## tetragonal Y2Ni3PdGe4 in P-4m2
r2SCAN results
per-atom electron population of the occupied Ge(4s) states: 1.4
normalized first moment of the occupied Ge 4s projected density of states about E_F: -9.26 eV
per-atom electron population of the occupied Ge(4p) states: 3.0
normalized first moment of the occupied Ge 4p projected density of states about E_F: -3.57 eV

## monoclinic K2HgTeSe in P2_1/m
r²SCAN+rVV10 results
per-atom electron population of the occupied K(3p) states: 6.0
centroid of the occupied K 3p PDOS (E_VBM = 0): -13.63 eV
per-atom electron population of the occupied Hg(5d) states: 9.9
centroid of the occupied Hg 5d PDOS (E_VBM = 0): -6.73 eV
per-atom electron population of the occupied Te(5s) states: 1.9
centroid of the occupied Te 5s PDOS (E_VBM = 0): -10.60 eV

## tetragonal BaSrGa2Al2 in P4mm
r2SCAN results
per-atom electron population of the occupied Ba(5p) states: 5.9
normalized first moment of the occupied Ba 5p projected density of states about E_F: -14.10 eV
per-atom electron population of the occupied Ga(4s) states: 1.3
normalized first moment of the occupied Ga 4s projected density of states about E_F: -6.05 eV
per-atom electron population of the occupied Ga(4p) states: 2.8
normalized first moment of the occupied Ga 4p projected density of states about E_F: -2.33 eV

## tetragonal ScRh8 in I4/mmm
r2SCAN results
per-atom electron population of the occupied Sc(3d) states: 1.8
normalized first moment of the occupied Sc 3d projected density of states about E_F: -2.46 eV
per-atom electron population of the occupied Rh(4d) states: 8.2
normalized first moment of the occupied Rh 4d projected density of states about E_F: -2.82 eV

## Pt3ZnAl2 in P4/mmm
r2SCAN results
per-atom electron population of the occupied Pt(5d) states: 9.1
normalized first moment of the occupied Pt 5d projected density of states about E_F: -4.44 eV
per-atom electron population of the occupied Zn(3d) states: 10
normalized first moment of the occupied Zn 3d projected density of states about E_F: -7.87 eV
per-atom electron population of the occupied Al(3p) states: 2.3
normalized first moment of the occupied Al 3p projected density of states about E_F: -5.45 eV

## CaPtGeSi in Cmcm
r2SCAN results
per-atom electron population of the occupied Pt(5d) states: 9.0
normalized first moment of the occupied Pt 5d projected density of states about E_F: -4.54 eV
per-atom electron population of the occupied Ge(4s) states: 1.5
normalized first moment of the occupied Ge 4s projected density of states about E_F: -8.97 eV
per-atom electron population of the occupied Ge(4p) states: 3.2
normalized first moment of the occupied Ge 4p projected density of states about E_F: -3.13 eV

## rhombohedral Ba3Te2 in R-3m
r²SCAN+rVV10 results
per-atom electron population of the occupied Ba(5p) states: 6.0
normalized first moment of the occupied Ba 5p projected density of states about E_F: -14.65 eV
per-atom electron population of the occupied Te(5s) states: 1.9
normalized first moment of the occupied Te 5s projected density of states about E_F: -11.36 eV
per-atom electron population of the occupied Te(5p) states: 5.4
normalized first moment of the occupied Te 5p projected density of states about E_F: -3.08 eV

## FrAuGa in Cmce
r2SCAN results
per-atom electron population of the occupied Au(5d) states: 9.7
normalized first moment of the occupied Au 5d projected density of states about E_F: -4.52 eV
per-atom electron population of the occupied Ga(4s) states: 1.4
normalized first moment of the occupied Ga 4s projected density of states about E_F: -6.35 eV
per-atom electron population of the occupied Ga(4p) states: 2.5
normalized first moment of the occupied Ga 4p projected density of states about E_F: -2.60 eV

## Y2Pt3AlSi4 in P-4m2
r2SCAN results
per-atom electron population of the occupied Si(3p) states: 2.9
normalized first moment of the occupied Si 3p projected density of states about E_F: -4.31 eV

## tetragonal Mg4Ga2N in I4_1/amd
r2SCAN results
per-atom electron population of the occupied Ga(4s) states: 1.4
normalized first moment of the occupied Ga 4s projected density of states about E_F: -6.30 eV
per-atom electron population of the occupied Ga(4p) states: 3.2
normalized first moment of the occupied Ga 4p projected density of states about E_F: -2.72 eV
per-atom electron population of the occupied N(2p) states: 5.0
normalized first moment of the occupied N 2p projected density of states about E_F: -4.11 eV

## cubic HoPdBi in F-43m
r2SCAN results
per-atom electron population of the occupied Ho(5d) states: 2.0
normalized first moment of the occupied Ho 5d projected density of states about E_F: -2.99 eV
per-atom electron population of the occupied Pd(4d) states: 9.3
normalized first moment of the occupied Pd 4d projected density of states about E_F: -3.95 eV
per-atom electron population of the occupied Bi(6s) states: 1.6
normalized first moment of the occupied Bi 6s projected density of states about E_F: -11.76 eV

## trigonal Rb3CuMn2Br9 in P-3m1
r²SCAN+U+rVV10 results
per-atom electron population of the occupied Br(4p) states: 5.6
normalized first moment of the occupied Br 4p projected density of states about E_F: -2.46 eV

## Mg5Rh in C2/m
r2SCAN results
per-atom electron population of the occupied Rh(4d) states: 9.0
normalized first moment of the occupied Rh 4d projected density of states about E_F: -2.21 eV

## tetragonal Ni7GeP2 in I4/mmm
r2SCAN results
per-atom electron population of the occupied P(3p) states: 3.9
normalized first moment of the occupied P 3p projected density of states about E_F: -5.91 eV

## Y6InAl2 in Immm
r2SCAN results
per-atom electron population of the occupied Al(3p) states: 2.5
normalized first moment of the occupied Al 3p projected density of states about E_F: -1.65 eV

## monoclinic Nb2PtTe6 in C2/m
r²SCAN+rVV10 results
per-atom electron population of the occupied Te(5p) states: 4.1
normalized first moment of the occupied Te 5p projected density of states about E_F: -3.11 eV